First-principles data

C₁₈H₁₄N₂O₂S₂ (P2₁/c)
functional: r2SCAN+rVV10 shifted to the HSE06 gap
index of refraction at 15° to the a-axis for a wavelength of 589 nm: 1.72
real part of the refractive index for E ∥ b at 589 nm: 1.98
refractive index at 589 nm at 12° to the c axis: 3.13

Rb6VCl8 (Fm-3m)
functional: r2SCAN+U+rVV10
volume: 35.2 Å3/atom

Rb3MnO3 (P21/c)
functional: r2SCAN+U
Rb-projected ⟨ω_ph⟩: 90 cm^-1
Mn-projected ⟨ω_ph⟩: 261 cm^-1
O-projected ⟨ω_ph⟩: 334 cm^-1

C₂₆H₁₄Cl₂N₂O₄ (P-1)
functional: HSE06
calculated band gap E_g: 1.70 eV

C₁₃H₉ClN₂O₂S (P-1)
functional: r2SCAN+rVV10
N 2p electron count per atom (filled states): 3.6
occupied N 2p band centre relative to the VBM: -4.81 eV
S 3p electron count per atom (filled states): 1.6
occupied S 3p band centre relative to the VBM: -7.59 eV
Cl 3p electron count per atom (filled states): 5.1
occupied Cl 3p band centre relative to the VBM: -3.17 eV

AsC₂Hf₄Te (P-6m2), titanium-on-hafnium substitution (site 1 of 2), 1 in 16
functional: r²SCAN
mean density of states in a window of roughly ±0.4 eV centred on E_F: 0.309 states/eV per atom

NbBr5 (P-1)
functional: PBE
calculated smallest direct band-gap energy E_g,dir: 1.69 eV

Ca₂N₄NpY (P2/m)
functional: r²SCAN
NN Np–N separation: 2.15 Å
NN Y–N separation: 2.37 Å
NN Ca–N separation: 2.47 Å

Tl2Sr2NpO6 (C2/m)
functional: r²SCAN
magnetization: 0.054 T

RbNaNb2O6 (Pm)
functional: r²SCAN
formation energy per atom: -2.71 eV per atom

C₁₆H₁₀CdCl₂N₁₀S₂ (P-1)
functional: HSE06
calculated band gap E_g: 3.73 eV

9R-BaMnO3 (R-3m)
functional: G₀W₀@HSE06
minimum direct quasiparticle gap within a single spin channel (G_0W_0, HSE06 starting point): 4.18 eV
spin splitting of the conduction band edge (HSE06+G0W0): 0.00 eV
G₀W₀(HSE06) fundamental gap: 4.18 eV
exchange splitting of the valence band maximum from G0W0 on top of HSE06: 0.00 eV